BeRu2O in P3m1, trigonal by r²SCAN → reflectance at 58.4 nm by TDDFT 29.1 %, reflectance at 30.4 nm by TDDFT 1.04 %, depth of absorption at 58.4 nm by TDDFT 4.1 nm, depth of absorption at 30.4 nm by TDDFT 20.1 nm
AlOs2Si in P4/mmm, tetragonal by LDA → reflectance at 58.4 nm by TDDFT 35.0 %, reflectance at 30.4 nm by TDDFT 0.98 %, depth of absorption at 58.4 nm by TDDFT 7.1 nm, depth of absorption at 30.4 nm by TDDFT 29.8 nm
AlLiCs2Cl6 in Fm-3m, cubic by LDA → reflectance at 58.4 nm by TDDFT 13.0 %, reflectance at 30.4 nm by TDDFT 0.38 %, depth of absorption at 58.4 nm by TDDFT 10.3 nm, depth of absorption at 30.4 nm by TDDFT 180.8 nm, depth of absorption at 30.4 nm over that at 58.4 nm 17.6
GeSiO4 in I41md by r²SCAN → reflectance at 58.4 nm by TDDFT 26.7 %, reflectance at 30.4 nm by TDDFT 1.7 %, depth of absorption at 58.4 nm by TDDFT 4.6 nm, depth of absorption at 30.4 nm by TDDFT 17.5 nm